DFT results

When MgCd2Te3 (Cc) is calculated with r2SCAN+rVV10, the gap slope with pressure is 90.4 meV/GPa, the calculated gap slope with log volume is -3.72 eV, the calculated least direct gap slope with log volume is -3.72 eV and the hydrostatic bulk modulus is 41.2 GPa. We ran DFT (r2SCAN) on GaIrS (Pmn21) and found that its gap slope with pressure is -14.8 meV/GPa, its calculated gap slope with log volume is 2.10 eV, its calculated least direct gap slope with log volume is -0.10 eV and its hydrostatic bulk modulus is 142 GPa. We ran DFT (r2SCAN) on Sr3ZrSi2O9 (P2_1/c) and found that its gap slope with pressure is 35.6 meV/GPa, its calculated gap slope with log volume is -3.69 eV, its calculated least direct gap slope with log volume is -4.06 eV and its hydrostatic bulk modulus is 104 GPa. When SrAlSnH (P3m1) is calculated with DFT (r2SCAN), the gap slope with pressure is 11.3 meV/GPa, the calculated gap slope with log volume is -0.47 eV, the calculated least direct gap slope with log volume is 0.25 eV and the hydrostatic bulk modulus is 41.7 GPa. We ran DFT (r2SCAN) on PrCuS2 (P2_1/c) (remark: 4f levels left out) and found that its gap slope with pressure is 5.7 meV/GPa, its calculated gap slope with log volume is -0.44 eV, its calculated least direct gap slope with log volume is -0.44 eV and its hydrostatic bulk modulus is 77.4 GPa. When SrCa2TeO6 (P2_1/c) is calculated with DFT (r2SCAN), the gap slope with pressure is 64.2 meV/GPa, the calculated gap slope with log volume is -6.86 eV, the calculated least direct gap slope with log volume is -8.12 eV and the hydrostatic bulk modulus is 107 GPa. We ran DFT (r2SCAN) on CaAlNbO5 (C2/c) and found that its gap slope with pressure is 9.7 meV/GPa, its calculated gap slope with log volume is -1.08 eV, its calculated least direct gap slope with log volume is -0.55 eV and its hydrostatic bulk modulus is 111 GPa. We ran r2SCAN+U+rVV10 on Ca2FeO3Br (P4/nmm) and found that its gap slope with pressure is -6.0 meV/GPa, its calculated gap slope with log volume is 0.26 eV, its calculated least direct gap slope with log volume is 0.16 eV, its log moment slope with log volume is 0.03 and its hydrostatic bulk modulus is 43.2 GPa.